## CaBa₂B₂Se₆ (C2/m)
HISS results
m_e*: 0.77 m_e

## SnSiGe4N8 (Pm)
DFT (LDA) results
m_e*: 0.31 m_e

## CuC8H16S4Br (I4)
r²SCAN+rVV10 results
m_e*: 1.60 m_e

## Cu4MoWSe8 (I-4m2)
v2-sregTM results
m_e*: 1.04 m_e

## MgTl₂Cl₃F (Immm)
r²SCAN+rVV10 results
m_e*: 0.39 m_e

## ZrSiTe₄ (Cmc2₁)
r²SCAN+rVV10 results
m_e*: 0.47 m_e

## C₁₆H₁₁BrN₂O₃ (P1̄)
r²SCAN+rVV10 results
m_e*: 18.00 m_e

## scheelite-type NH₄ReO₄
r²SCAN+rVV10 results
m_e*: 3.30 m_e

## HfTeHI (R3m), +2.25% shear strain between [1-100] and [0001]
SOGGA11 results
remark: doubtful
m_e*: 0.74 m_e

## GeB₂S₄ (Cccm)
DFT-r2SCAN results
m_e*: 0.89 m_e

## PbBiO₅N (Cm)
r²SCAN+rVV10 results
m_e*: 1.20 m_e

## MnSr₂O₄ (P2₁/c)
r²SCAN+U results
m_e*: 3.60 m_e